We ran r²SCAN+rVV10 shifted to the HSE06 gap on Cs2TlSbO4 in I-4 and found that its direct-transition absorption onset at α = 1 × 10⁴ cm⁻¹ is 3.78 eV, its calculated E_onset − E_g is 0.17 eV, its direct-transition absorption onset at α = 10 × 10⁴ cm⁻¹ is 3.87 eV, its α at 589 nm (direct transitions only) is 0.00 per μm and its ideal PCE at 0.5 μm absorber thickness (direct transitions only) is 0.3 %. We ran r²SCAN+U shifted to the HSE06 gap on orthorhombic Fe3(BO3)2 in Pnnm, #58 and found that its direct-transition absorption onset at α = 1 × 10⁴ cm⁻¹ is 3.94 eV, its calculated E_onset − E_g is 0.78 eV, its direct-transition absorption onset at α = 10 × 10⁴ cm⁻¹ is 5.23 eV, its α at 589 nm (direct transitions only) is 0.00 per μm and its ideal PCE at 0.5 μm absorber thickness (direct transitions only) is 0.3 %. We ran r²SCAN shifted to the HSE06 gap on Cd2(AsO4)F in C2/c and found that its direct-transition absorption onset at α = 1 × 10⁴ cm⁻¹ is 4.45 eV, its calculated E_onset − E_g is 0.76 eV, its direct-transition absorption onset at α = 10 × 10⁴ cm⁻¹ is 5.26 eV, its α at 589 nm (direct transitions only) is 0.00 per μm and its ideal PCE at 0.5 μm absorber thickness (direct transitions only) is 0.0 %. When orthorhombic Sr3PbBr8 (strontium lead bromide) in C222, #21 is calculated with r²SCAN shifted to the HSE06 gap + spin-orbit coupling, the direct-transition absorption onset at α = 1 × 10⁴ cm⁻¹ is 4.18 eV, the calculated E_onset − E_g is 0.08 eV, the direct-transition absorption onset at α = 10 × 10⁴ cm⁻¹ is 4.18 eV, the α at 589 nm (direct transitions only) is 0.00 per μm and the ideal PCE at 0.5 μm absorber thickness (direct transitions only) is 0.0 %. We ran r²SCAN shifted to the HSE06 gap on tetragonal Fr3Na2F5 (francium sodium fluoride) in I4/mmm, #139 and found that its direct-transition absorption onset at α = 1 × 10⁴ cm⁻¹ is 7.07 eV, its calculated E_onset − E_g is 0.53 eV, its direct-transition absorption onset at α = 10 × 10⁴ cm⁻¹ is 8.22 eV, its α at 589 nm (direct transitions only) is 0.00 per μm and its ideal PCE at 0.5 μm absorber thickness (direct transitions only) is 0.0 %. We ran r²SCAN shifted to the HSE06 gap on hexagonal TlV3O6(SeO3)2 in P63, #173 and found that its direct-transition absorption onset at α = 1 × 10⁴ cm⁻¹ is 4.08 eV, its calculated E_onset − E_g is 0.09 eV, its direct-transition absorption onset at α = 10 × 10⁴ cm⁻¹ is 4.39 eV, its α at 589 nm (direct transitions only) is 0.00 per μm and its ideal PCE at 0.5 μm absorber thickness (direct transitions only) is 0.0 %. We ran r²SCAN+rVV10 shifted to the HSE06 gap on MFM-300(In) (C16H8In2O10) and found that its direct-transition absorption onset at α = 1 × 10⁴ cm⁻¹ is 4.42 eV, its calculated E_onset − E_g is 0.01 eV, its direct-transition absorption onset at α = 10 × 10⁴ cm⁻¹ is 4.53 eV, its α at 589 nm (direct transitions only) is 0.00 per μm and its ideal PCE at 0.5 μm absorber thickness (direct transitions only) is 0.0 %. When NiSiF6 in P-31c is calculated with r²SCAN+U shifted to the HSE06 gap, the direct-transition absorption onset at α = 1 × 10⁴ cm⁻¹ is 6.55 eV, the calculated E_onset − E_g is 0.01 eV, the direct-transition absorption onset at α = 10 × 10⁴ cm⁻¹ is 7.89 eV, the α at 589 nm (direct transitions only) is 0.00 per μm and the ideal PCE at 0.5 μm absorber thickness (direct transitions only) is 0.0 %. When orthorhombic CuBSe2 in Pna21, #33 is calculated with r²SCAN shifted to the HSE06 gap, the direct-transition absorption onset at α = 1 × 10⁴ cm⁻¹ is 3.23 eV, the calculated E_onset − E_g is 0.63 eV, the direct-transition absorption onset at α = 10 × 10⁴ cm⁻¹ is 3.49 eV, the α at 589 nm (direct transitions only) is 0.00 per μm and the ideal PCE at 0.5 μm absorber thickness (direct transitions only) is 2.4 %. We ran r²SCAN+U shifted to the HSE06 gap on hexagonal FeInO3 and found that its direct-transition absorption onset at α = 1 × 10⁴ cm⁻¹ is 3.17 eV, its calculated E_onset − E_g is 0.10 eV, its direct-transition absorption onset at α = 10 × 10⁴ cm⁻¹ is 4.12 eV, its α at 589 nm (direct transitions only) is 0.00 per μm and its ideal PCE at 0.5 μm absorber thickness (direct transitions only) is 2.9 %. When Sr2ZnGe2O7 melilite is calculated with r²SCAN shifted to the HSE06 gap, the direct-transition absorption onset at α = 1 × 10⁴ cm⁻¹ is 5.06 eV, the calculated E_onset − E_g is 0.02 eV, the direct-transition absorption onset at α = 10 × 10⁴ cm⁻¹ is 5.96 eV, the α at 589 nm (direct transitions only) is 0.00 per μm and the ideal PCE at 0.5 μm absorber thickness (direct transitions only) is 0.0 %. We ran r²SCAN+rVV10 shifted to the HSE06 gap on Cs3TbDy2Se6 in C2/m (remark: 4f levels left out) and found that its direct-transition absorption onset at α = 1 × 10⁴ cm⁻¹ is 3.30 eV, its calculated E_onset − E_g is 0.74 eV, its direct-transition absorption onset at α = 10 × 10⁴ cm⁻¹ is 3.39 eV, its α at 589 nm (direct transitions only) is 0.00 per μm and its ideal PCE at 0.5 μm absorber thickness (direct transitions only) is 1.7 %. When monoclinic K2Ni3F8 (potassium nickel fluoride) in C2/m, #12 is calculated with r²SCAN+U shifted to the HSE06 gap, the direct-transition absorption onset at α = 1 × 10⁴ cm⁻¹ is 6.41 eV, the calculated E_onset − E_g is 0.40 eV, the direct-transition absorption onset at α = 10 × 10⁴ cm⁻¹ is 7.97 eV, the α at 589 nm (direct transitions only) is 0.00 per μm and the ideal PCE at 0.5 μm absorber thickness (direct transitions only) is 0.0 %. We ran r²SCAN shifted to the HSE06 gap on monoclinic Cs2Na2CeO4 (cesium sodium cerium oxide) in C2/m, #12 and found that its direct-transition absorption onset at α = 1 × 10⁴ cm⁻¹ is 4.31 eV, its calculated E_onset − E_g is 0.21 eV, its direct-transition absorption onset at α = 10 × 10⁴ cm⁻¹ is 4.49 eV, its α at 589 nm (direct transitions only) is 0.00 per μm and its ideal PCE at 0.5 μm absorber thickness (direct transitions only) is 0.0 %. When triclinic Na2Co(SeO4)2 in P-1, #2 is calculated with r²SCAN+U shifted to the HSE06 gap, the direct-transition absorption onset at α = 1 × 10⁴ cm⁻¹ is 5.53 eV, the calculated E_onset − E_g is 1.05 eV, the direct-transition absorption onset at α = 10 × 10⁴ cm⁻¹ is 5.69 eV, the α at 589 nm (direct transitions only) is 0.00 per μm and the ideal PCE at 0.5 μm absorber thickness (direct transitions only) is 0.0 %. We ran r²SCAN shifted to the HSE06 gap on tetragonal SCOC in I4/mmm, #139 and found that its direct-transition absorption onset at α = 1 × 10⁴ cm⁻¹ is 3.54 eV, its calculated E_onset − E_g is 0.82 eV, its direct-transition absorption onset at α = 10 × 10⁴ cm⁻¹ is 3.58 eV, its α at 589 nm (direct transitions only) is 0.00 per μm and its ideal PCE at 0.5 μm absorber thickness (direct transitions only) is 0.8 %. We ran r²SCAN+rVV10 shifted to the HSE06 gap on orthorhombic Fr2LiPS4 in Fddd, #70 and found that its direct-transition absorption onset at α = 1 × 10⁴ cm⁻¹ is 4.21 eV, its calculated E_onset − E_g is 0.32 eV, its direct-transition absorption onset at α = 10 × 10⁴ cm⁻¹ is 5.01 eV, its α at 589 nm (direct transitions only) is 0.00 per μm and its ideal PCE at 0.5 μm absorber thickness (direct transitions only) is 0.0 %. When monoclinic RbGaP4O12 in C2/m, #12 is calculated with r²SCAN shifted to the HSE06 gap, the direct-transition absorption onset at α = 1 × 10⁴ cm⁻¹ is 7.64 eV, the calculated E_onset − E_g is 0.77 eV, the direct-transition absorption onset at α = 10 × 10⁴ cm⁻¹ is 8.78 eV, the α at 589 nm (direct transitions only) is 0.00 per μm and the ideal PCE at 0.5 μm absorber thickness (direct transitions only) is 0.0 %. When tetragonal LuMnF6 (lutetium manganese fluoride) in I4/mmm, #139 is calculated with r²SCAN+U shifted to the HSE06 gap, the direct-transition absorption onset at α = 1 × 10⁴ cm⁻¹ is 3.44 eV, the calculated E_onset − E_g is 0.22 eV, the direct-transition absorption onset at α = 10 × 10⁴ cm⁻¹ is 5.17 eV, the α at 589 nm (direct transitions only) is 0.00 per μm and the ideal PCE at 0.5 μm absorber thickness (direct transitions only) is 1.4 %. We ran r²SCAN shifted to the HSE06 gap on orthorhombic Ca3MgO4 (calcium magnesium oxide) in Cmmm, #65 and found that its direct-transition absorption onset at α = 1 × 10⁴ cm⁻¹ is 5.95 eV, its calculated E_onset − E_g is 0.34 eV, its direct-transition absorption onset at α = 10 × 10⁴ cm⁻¹ is 6.31 eV, its α at 589 nm (direct transitions only) is 0.00 per μm and its ideal PCE at 0.5 μm absorber thickness (direct transitions only) is 0.0 %. We ran r²SCAN+U shifted to the HSE06 gap on trigonal LiBaCeCl6 (lithium barium cerium chloride) in P-31c, #163 and found that its direct-transition absorption onset at α = 1 × 10⁴ cm⁻¹ is 6.22 eV, its calculated E_onset − E_g is 1.39 eV, its direct-transition absorption onset at α = 10 × 10⁴ cm⁻¹ is 7.89 eV, its α at 589 nm (direct transitions only) is 0.00 per μm and its ideal PCE at 0.5 μm absorber thickness (direct transitions only) is 0.0 %. When K2Mn2C12O12·2H2O in P21/c is calculated with r²SCAN+rVV10 shifted to the HSE06 gap, the direct-transition absorption onset at α = 1 × 10⁴ cm⁻¹ is 3.29 eV, the calculated E_onset − E_g is 0.01 eV, the direct-transition absorption onset at α = 10 × 10⁴ cm⁻¹ is 3.33 eV, the α at 589 nm (direct transitions only) is 0.00 per μm and the ideal PCE at 0.5 μm absorber thickness (direct transitions only) is 1.0 %. When layered perovskite praseodymium dititanate is calculated with r²SCAN shifted to the HSE06 gap (remark: 4f levels left out), the direct-transition absorption onset at α = 1 × 10⁴ cm⁻¹ is 4.63 eV, the calculated E_onset − E_g is 0.12 eV, the direct-transition absorption onset at α = 10 × 10⁴ cm⁻¹ is 5.06 eV, the α at 589 nm (direct transitions only) is 0.00 per μm and the ideal PCE at 0.5 μm absorber thickness (direct transitions only) is 0.0 %. We ran r²SCAN shifted to the HSE06 gap on triclinic BaHgP2O7 in P-1, #2 and found that its direct-transition absorption onset at α = 1 × 10⁴ cm⁻¹ is 4.77 eV, its calculated E_onset − E_g is 0.79 eV, its direct-transition absorption onset at α = 10 × 10⁴ cm⁻¹ is 5.51 eV, its α at 589 nm (direct transitions only) is 0.00 per μm and its ideal PCE at 0.5 μm absorber thickness (direct transitions only) is 0.0 %. We ran r²SCAN shifted to the HSE06 gap + spin-orbit coupling on trigonal Mg2AtBr3 in P-3m1, #164 and found that its direct-transition absorption onset at α = 1 × 10⁴ cm⁻¹ is 4.06 eV, its calculated E_onset − E_g is 0.15 eV, its direct-transition absorption onset at α = 10 × 10⁴ cm⁻¹ is 5.00 eV, its α at 589 nm (direct transitions only) is 0.00 per μm and its ideal PCE at 0.5 μm absorber thickness (direct transitions only) is 0.0 %. When orthorhombic magnesium telluride in Pmmn, #59 is calculated with r²SCAN+rVV10 shifted to the HSE06 gap, the direct-transition absorption onset at α = 1 × 10⁴ cm⁻¹ is 3.38 eV, the calculated E_onset − E_g is 0.14 eV, the direct-transition absorption onset at α = 10 × 10⁴ cm⁻¹ is 4.04 eV, the α at 589 nm (direct transitions only) is 0.00 per μm and the ideal PCE at 0.5 μm absorber thickness (direct transitions only) is 2.0 %. We ran r²SCAN+rVV10 shifted to the HSE06 gap on orthorhombic CrH2C4PO4 in Cmce, #64 and found that its direct-transition absorption onset at α = 1 × 10⁴ cm⁻¹ is 3.21 eV, its calculated E_onset − E_g is 0.07 eV, its direct-transition absorption onset at α = 10 × 10⁴ cm⁻¹ is 3.69 eV, its α at 589 nm (direct transitions only) is 0.00 per μm and its ideal PCE at 0.5 μm absorber thickness (direct transitions only) is 2.0 %. We ran r²SCAN shifted to the HSE06 gap on monoclinic lead titanium oxide in P2/c, #13 and found that its direct-transition absorption onset at α = 1 × 10⁴ cm⁻¹ is 4.11 eV, its calculated E_onset − E_g is 0.21 eV, its direct-transition absorption onset at α = 10 × 10⁴ cm⁻¹ is 5.11 eV, its α at 589 nm (direct transitions only) is 0.00 per μm and its ideal PCE at 0.5 μm absorber thickness (direct transitions only) is 0.0 %. When monoclinic Na4BaSi2Se6 in C2, #5 is calculated with r²SCAN+rVV10 shifted to the HSE06 gap, the direct-transition absorption onset at α = 1 × 10⁴ cm⁻¹ is 3.88 eV, the calculated E_onset − E_g is 0.33 eV, the direct-transition absorption onset at α = 10 × 10⁴ cm⁻¹ is 4.09 eV, the α at 589 nm (direct transitions only) is 0.00 per μm and the ideal PCE at 0.5 μm absorber thickness (direct transitions only) is 0.3 %. We ran r²SCAN shifted to the HSE06 gap + spin-orbit coupling on CsNa2BiCl6 in R3 and found that its direct-transition absorption onset at α = 1 × 10⁴ cm⁻¹ is 3.96 eV, its calculated E_onset − E_g is 0.03 eV, its direct-transition absorption onset at α = 10 × 10⁴ cm⁻¹ is 3.96 eV, its α at 589 nm (direct transitions only) is 0.00 per μm and its ideal PCE at 0.5 μm absorber thickness (direct transitions only) is 0.0 %. When SrBiNpO6 in P-31c is calculated with r²SCAN shifted to the HSE06 gap, the direct-transition absorption onset at α = 1 × 10⁴ cm⁻¹ is 3.01 eV, the calculated E_onset − E_g is 0.13 eV, the direct-transition absorption onset at α = 10 × 10⁴ cm⁻¹ is 3.77 eV, the α at 589 nm (direct transitions only) is 0.00 per μm and the ideal PCE at 0.5 μm absorber thickness (direct transitions only) is 2.9 %. When C10H8Br4N2Pt in Pc is calculated with r²SCAN+rVV10 shifted to the HSE06 gap, the direct-transition absorption onset at α = 1 × 10⁴ cm⁻¹ is 3.11 eV, the calculated E_onset − E_g is 0.08 eV, the direct-transition absorption onset at α = 10 × 10⁴ cm⁻¹ is 3.16 eV, the α at 589 nm (direct transitions only) is 0.00 per μm and the ideal PCE at 0.5 μm absorber thickness (direct transitions only) is 3.3 %.